First-principles data

MgMnO2 (space group I41/amd)
functional: r2SCAN+U
average volume per atom: 10.2 Å³ per atom

SnTiS3 (space group Pnma, no. 62), valence-band holes
functional: r2SCAN with spin–orbit coupling
remark: The undoped crystal's own electrons and holes change the coefficient by 10 μV/K or more up to 10¹⁹ per cm³ at 600 K and up to 10²⁰ at 900 K, and the second set's often at heavier doping and lower temperature too. Those values hang on the gap, and on giving electrons and holes the same relaxation time. r2SCAN usually makes a gap too narrow. HSE06 gives these bands a gap of 0.82 eV
maximum power factor divided by relaxation time at 300 K: 5.8 ×10¹⁰ W/(m K² s)
maximum power factor divided by relaxation time at 600 K: 12 ×10¹⁰ W/(m K² s)
maximum power factor divided by relaxation time at 900 K: 17 ×10¹⁰ W/(m K² s)

Mn3Ru (space group Immm)
functional: r²SCAN
bulk elastic modulus: 129 GPa

Al4GaP4As (space group Cm, no. 8), (010) surface plane, 5.8 Å thick
functional: HSE
calculated E_g (direct): 1.294 eV

Ga3In2As4Sb (space group Cm, no. 8)
functional: r²SCAN
volumetric mass density: 5.471 g cm⁻³
average nearest-neighbor distance ⟨d_NN⟩: 2.511 angstrom
lattice parameter along the a axis: 13.84 angstrom
lattice constant b: 4.195 angstrom
lattice constant c: 10.29 angstrom
interaxial angle β in the conventional cell: 119.0 °

NiCo2W (space group I4/mmm, no. 139)
functional: r²SCAN
C11: 303 GPa
C12: 139 GPa
C13: 186 GPa
C33: 337 GPa
C44: 184 GPa
C66: 162 GPa

Sc2TiZn3 (space group Cmmm)
functional: GGA-PBEsol
net magnetic moment μ: 0.03 μB per atom

MnBa2KCl8 (space group P-1, no. 2)
functional: r2SCAN+U+rVV10
electron m* at 18° relative to [1−1−1]: 14 m_e
electron m* at 10° relative to [11−1]: 20 m_e
electron m* at 13° relative to [101]: 34 m_e